Calculated properties

Within PET-OMat-S (machine-learned potential), Pt2CuIn (space group P4/mmm) is found to have a volume of the unit cell (4 atoms) of 63.34 Å³.
Within r²SCAN+rVV10, monoclinic ordered Ba₀.₅Ca₀.₅Br₂ (space group P2/c) is found to have a volume of the unit cell of 416.8 Å³, a number of atoms in the cell of 12 and a volume per atom of 34.73 Å³.
Within r²SCAN+rVV10, Pt2Mo-type MoNi₂ (space group Immm) is found to have a unit cell volume (Z = 2) of 71.47 Å³.
Within r²SCAN+rVV10, tetragonal K₂TeI₂Br₄ (space group I4/m) is found to have a unit cell volume of 639.2 Å³, a number of formula units Z of 2 and a volume per atom of 35.51 Å³.